DFT results

| Crystal | Symmetry | Method | Result |
|---|---|---|---|
| W3GaC2 | P63/mmc | OFR2 | unit cell volume 147.6 Å³; number of atoms in the cell 12 |
| rhombohedral Ga2Al2B3As7 | R3m, No. 160 | MACE-MPA-0 (machine-learned potential) | unit cell volume (hexagonal axes) 809.8 Å³; number of atoms in the cell 42 |
| B2 ScAg | Pm-3m, No. 221 | r²SCAN0 | unit cell volume 39.96 Å³; number of atoms in the cell 2 |
| alpha-ThSi2-type lanthanum disilicide | - | GGA-PBE | unit cell volume 261.3 Å³; number of atoms in the cell 12 |
| hexagonal Pd6Si2Ge | P-6, No. 174 | SevenNet-0 (machine-learned potential) | unit cell volume (Z = 1) 134.3 Å³ |
| LiAg2InCl6 | R3 | WC | unit cell volume (hexagonal axes, Z = 3) 653.7 Å³ |
| rhombohedral CdZrF6 (cadmium hexafluorozirconate) | R-3, No. 148 | r²SCAN+rVV10 | unit cell volume (hexagonal axes) 358.8 Å³; number of atoms in the cell 24 |
| Fe4Co3PtNi2 | Amm2 | GGA-PBEsol | unit cell volume (Z = 2) 224.9 Å³ |
| monoclinic IrGe | P2_1/c, No. 14 | HSE | unit cell volume 119.0 Å³; number of atoms in the cell 8 |
| Cr5TeI8 | C2/m | r²SCAN | unit cell volume (Z = 2) 964.9 Å³ |
| tetragonal ZnNi2Ga | P4/mmm, No. 123 | WC | unit cell volume (Z = 1) 47.13 Å³ |
| In5GaP5Sb | Pmm2 | GGA-PBEsol | unit cell volume 309.9 Å³; number of atoms in the cell 12 |